Calculated properties

RhPd2Pt5 (space group Fmmm)
functional: r²SCAN
T_Curie: 439 K
magnetic ordering temperature in the mean-field approximation: 586 K
Curie-Weiss temperature θCW: 515 K
energy width of the spin-wave spectrum: 892 meV

YAg3Ni4O12 (space group Im-3)
functional: r²SCAN
T_Curie: 440 K
magnetic ordering temperature in the mean-field approximation: 653 K
Curie-Weiss temperature θCW: 653 K
energy width of the spin-wave spectrum: 753 meV

V3Cr2Ga3 (space group Imm2)
functional: r²SCAN
T_Curie: 1820 K
magnetic ordering temperature in the mean-field approximation: 2930 K
Curie-Weiss temperature θCW: -2750 K
energy width of the spin-wave spectrum: 797 meV

YPtCrO6 (space group P-31c)
functional: r²SCAN
T_Curie: 183 K
magnetic ordering temperature in the mean-field approximation: 222 K
Curie-Weiss temperature θCW: 222 K
energy width of the spin-wave spectrum: 155 meV

RbK2GdCr2O8 (space group C2)
functional: r2SCAN+U
remark: Some of its fitted couplings may be false, so none of these values can be relied on
T_Curie: 16 K
magnetic ordering temperature in the mean-field approximation: 27 K
Curie-Weiss temperature θCW: 5.3 K
energy width of the spin-wave spectrum: 30 meV
spin-wave stiffness: 8.7 meV Å²
micromagnetic exchange stiffness: 0.14 pJ/m

Ba2BiIrO6 (space group Fm-3m)
functional: r²SCAN
T_Curie: 184 K
magnetic ordering temperature in the mean-field approximation: 242 K
Curie-Weiss temperature θCW: 242 K
energy width of the spin-wave spectrum: 94 meV

MgInF6 (space group Fm-3m)
functional: r²SCAN
T_Curie: 100 K
magnetic ordering temperature in the mean-field approximation: 142 K
Curie-Weiss temperature θCW: 142 K
energy width of the spin-wave spectrum: 648 meV

ZnCr(BO3)2 (space group R-3)
functional: r2SCAN+U
T_Curie: 83 K
magnetic ordering temperature in the mean-field approximation: 104 K
Curie-Weiss temperature θCW: 104 K
energy width of the spin-wave spectrum: 36 meV
spin-wave stiffness: 117 meV Å²
micromagnetic exchange stiffness: 1.1 pJ/m

CrO(PO4) (space group P-1)
functional: r2SCAN+U+rVV10
T_Curie: 54 K
magnetic ordering temperature in the mean-field approximation: 134 K
Curie-Weiss temperature θCW: 134 K
energy width of the spin-wave spectrum: 66 meV

Y2CuPdO6 (space group P21/c)
functional: r2SCAN+U
T_Curie: 16 K
magnetic ordering temperature in the mean-field approximation: 20 K
Curie-Weiss temperature θCW: 20 K
energy width of the spin-wave spectrum: 18 meV
spin-wave stiffness: 78 meV Å²
micromagnetic exchange stiffness: 0.27 pJ/m

Y12Co6Sn (space group Im-3)
functional: r²SCAN
T_Curie: 204 K
magnetic ordering temperature in the mean-field approximation: 352 K
Curie-Weiss temperature θCW: 352 K

MgV5O12 (space group P1)
functional: r2SCAN+U
T_Curie: 29 K
magnetic ordering temperature in the mean-field approximation: 216 K
Curie-Weiss temperature θCW: 168 K
energy width of the spin-wave spectrum: 169 meV
spin-wave stiffness: 40 meV Å²
micromagnetic exchange stiffness: 0.20 pJ/m

Mg2NiSbO6 (space group P21/m)
functional: r2SCAN+U
T_Curie: 8.3 K
magnetic ordering temperature in the mean-field approximation: 56 K
Curie-Weiss temperature θCW: 56 K
energy width of the spin-wave spectrum: 60 meV

LiCaWF8 (space group I-4)
functional: r2SCAN+U
T_Curie: 0.20 K
magnetic ordering temperature in the mean-field approximation: 0.26 K
Curie-Weiss temperature θCW: 0.26 K
energy width of the spin-wave spectrum: 0.22 meV
spin-wave stiffness: 0.69 meV Å²
micromagnetic exchange stiffness: 0.00 pJ/m

La8Sn5Te (space group I-4)
functional: r²SCAN
T_Curie: 44 K
magnetic ordering temperature in the mean-field approximation: 51 K
Curie-Weiss temperature θCW: 50 K
energy width of the spin-wave spectrum: 200 meV

Rb2Na(CO3)2 (space group R-3m)
functional: r²SCAN
T_Curie: 30 K